Crystal & Symmetry & System & Method & ω at 50% κ_ph accumulation (100 nm grains) [cm-1] & ω at 90% κ_ph accumulation (100 nm grains) [cm-1] \\
\hline
ordered CuGaTe0.5Se1.5 & C2 & at 300 kelvin & DFT (r2SCAN) & 48 & 97 \\
MnIn2Se2S2 & C2 & at 300 kelvin & r2SCAN+rVV10 & 40 & 79 \\
Cu2CoO3 & Pmmn & at 600 K & r2SCAN+U & 103 & 276 \\
LaBO3 & Pnma & at 600 K & DFT (r2SCAN) & 77 & 262 \\
Cu2MgO4 & I41/a & at 300 kelvin & DFT (r2SCAN) & 97 & 304 \\
Sr4Al6O12S & I-43m & at 300 kelvin & DFT (r2SCAN) & 118 & 504 \\
SmBi2O4Br & P4/mmm & at 600 K & DFT (r2SCAN) & 62 & 324 \\
CaGeSeO6 & P312 & at 600 kelvin & DFT (r2SCAN) & 113 & 319 \\
Ba4In2Te2S5 & P4/mbm & at 300 kelvin & r2SCAN+rVV10 & 39 & 98 \\
MnGeO4 & Cmmm & at 600 kelvin & r2SCAN+U & 176 & 387 \\
half-Heusler TiPtSn & - & at 600 kelvin & DFT (r2SCAN) & 71 & 163 \\
double half-Heusler Ti2Ni2InSb & - & at 300 kelvin & DFT (r2SCAN) & 81 & 133 \\
CoAlO3 & R-3 & at 300 K & r2SCAN+U & 191 & 372 \\
InSbSe & Cm & at 600 K & r2SCAN+rVV10 & 37 & 74 \\
LaGaTeO6 & P-31c & at 600 kelvin & DFT (r2SCAN) & 76 & 279 \\
ordered Sr0.5Ca0.5Te & P4/mmm & at 300 kelvin & r2SCAN+rVV10 & 67 & 117 \\
SrCaMgP2 & Cmc21 & at 300 kelvin & r2SCAN+rVV10 & 69 & 217 \\
MgV4S8 & F-43m & at 300 kelvin & DFT (r2SCAN) & 75 & 127 \\
Mg3MnTe4 & Pmn21 & at 300 K & r2SCAN+rVV10 & 45 & 83 \\
Ca4SiP4 & P42/nmc & at 600 kelvin & DFT (r2SCAN) & 76 & 167 \\
CaCu3O4 & Pm-3n & at 600 kelvin & DFT (r2SCAN) & 115 & 307 \\
Mn2WSe4 & P1 & at 600 kelvin & DFT (r2SCAN) & 34 & 64 \\
Sr2CrVO6 & Fm-3m & at 300 kelvin & r2SCAN+U & 161 & 335 \\
chromium(II) orthosilicate & Fddd & at 300 kelvin & r2SCAN+U & 116 & 237 \\
Sr2CaSe3 & P-3m1 & at 600 kelvin & r2SCAN+rVV10 & 79 & 128 \\
Sr3Al2WO9 & P-3m1 & at 300 kelvin & DFT (r2SCAN) & 132 & 371 \\
MgSn(BO3)2 & R-3 & at 600 kelvin & DFT (r2SCAN) & 116 & 313 \\
Pt2GeO6 & C2/m & at 300 K & r2SCAN+rVV10 & 112 & 225 \\
BiGaTe & Pm & at 600 kelvin & r2SCAN+rVV10 & 35 & 79 \\
ordered Mg0.5Hg0.5Te & R3m & at 300 kelvin & r2SCAN+rVV10 & 46 & 72 \\
ordered FeSe0.5S0.5 & P4mm & at 600 kelvin & r2SCAN+rVV10 & 52 & 149 \\
SrAgF4 & I4/mcm & at 300 kelvin & DFT (r2SCAN) & 50 & 209 \\